DFT results

Q: What does r²SCAN give for tetragonal Cu₆GeSi (space group P4/mmm)?
A: The Cu 3d partial density of states at the Fermi level per eV per Cu atom is 0.11, the Ge 4s partial density of states at the Fermi level per eV per Ge atom is 0.12, the Ge 4p partial density of states at the Fermi level per eV per Ge atom is 0.48 and the Si 3p partial density of states at the Fermi level per eV per Si atom is 0.52.

Task: estimate the r²SCAN result for hexagonal Ag₂BaPd₃ (space group P6/mmm).
Answer: plasma frequency ωp 3.68 eV, rms band velocity at the Fermi level 5.75 ×10⁵ m/s, resistivity–mean free path product (ρλ) 22.3 ×10⁻¹⁶ Ω m², smallest intraband plasma frequency 3.48 eV, Drude plasma energy (maximum over directions) 4.04 eV and ρλ product along the best axis 21.8 ×10⁻¹⁶ Ω m²